- YRuAl (#187): r²SCAN+SOC unit-cell volume 59.17 Å³, number of formula units Z 1